Calculated properties

Formula & Space group & System & Method & Longitudinal modulus used as AMSET input [GPa] \\
\hline
HfGeTe4 & Cmc21 & temperature: 600, bands: hse06, carriers: holes, doping: 19 & strained cells' stresses (r2SCAN+rVV10) & 57 \\
LuCuCd2Se4 & P3m1 & temperature: 300, carriers: electrons, doping: 19 & strained cells' stresses (r2SCAN+rVV10) & 85 \\
BePdS2 & P4_2/mmc & temperature: 300, bands: hse06, carriers: holes, doping: 19 & strained cells' stresses (r2SCAN) & 151 \\